[PET-OMAD-S (machine-learned potential)] tetragonal Ca₂N₂Zn (I4/mmm): cell volume (10 atoms) = 156.2 Å³, volume per atom = 15.62 Å³
[r2SCAN] orthorhombic CuO₃PbY (Cmcm): cell volume (24 atoms) = 388.1 Å³
[vdW-DF2] rhombohedral Sb₂TeZn (R3m): cell volume (hexagonal axes) = 444.5 Å³, number of atoms in the cell = 12
[r2SCAN+U] monoclinic CoF₆Ni (P2₁/c): cell volume = 179.5 Å³, number of atoms in the cell = 16
[r2SCAN+rVV10] C3Sb4 (R-3m): cell volume (hexagonal axes) = 1028 Å³, number of atoms in the cell = 42
[r2SCANh] orthorhombic La₂O₄Zn (Pnma): cell volume (28 atoms) = 481.0 Å³
[PBEsol] TaBi7H2 (C2/m): cell volume = 2202 Å³, number of atoms in the cell = 80
[PET-OMAD-S+D3(BJ) (machine-learned potential)] rhombohedral Al₄S₂SeTe (R3m): cell volume (hexagonal axes) = 554.4 Å³, number of atoms in the cell = 24
[PBEsol] Pb2GeSiO8 (Cmm2): cell volume = 267.6 Å³, number of atoms in the cell = 24
[r2SCAN] cubic H₆LiTcY₂ (Fm3̄m): cell volume = 389.2 Å³, number of formula units Z = 4
[r2SCAN+rVV10] MoO2(TeO3) (P21): cell volume = 195.9 Å³, number of formula units Z = 2
[r2SCAN+D3(BJ)-ATM] tetragonal Au₂BaO₄ (I4₁/a): cell volume = 426.6 Å³, number of atoms in the cell = 28